Compound  Symmetry  Theory  Effective density of states for holes at T = 300 K [cm⁻³]  Energy separation to the next valence band of the same spin [eV]
monoclinic Am3TaO6  P2_1/c  r2SCAN meta-GGA  1.5e+21  0.00